Calculated properties

Calculations on Fe1 Nb1 O8 Sr4 (#65) with r2SCAN+U yield an elastic constant (C11) of 221 GPa, an elastic constant (C12) of 86.3 GPa, an elastic constant (C13) of 80.4 GPa, an elastic constant (C22) of 238 GPa, an elastic constant (C23) of 86.2 GPa and an elastic constant (C33) of 220 GPa. Calculations on a (001) slab of Ni2 O14 P4 Si1 (#15) (O-terminated, with O and P beneath) with r2SCAN+U yield a filled surface states above valence top of 1.64 eV and a tensile surface stress averaged over directions of -1.9 N/m. With r2SCAN+rVV10, we obtain for a (100) slab of Bi1 K1 P2 S7 (#14) (S-terminated, with S and BiS beneath) a filled surface states above valence top of 0.19 eV, an empty surface states below conduction bottom of 0.15 eV and a tensile surface stress averaged over directions of 0.2 N/m. Calculations on YPt4Ag (F-43m) with PBEsol yield a lowest optical phonon at the zone centre (negative if imaginary) of 49.63 cm⁻¹. Calculations on Pb2GdAl3O8 (Pn-3m) with r2SCAN + spin-orbit coupling yield a spin magnetisation of 0.38 T. With LDA, we obtain for Mn3Al3SiGe2 (Fmm2) a calculated band gap of 0.34 eV. With r2SCAN shifted to the HSE06 gap, we obtain for B-type thulium oxide a refractive index at 589 nm (at 9° from a) of 1.94, a refractive index at 589 nm (nearly perpendicular to the ab plane) of 1.98 and a refractive index at 589 nm (along b) of 1.98. In experiments on Tm2O3 (C2/m), the refractive index is 2.015 (B-type, at 589 nm, only one index listed). With r2SCAN, we obtain for Na1 O8 Pa2 W1 (#65) an energy of formation of -3.07 eV/atom.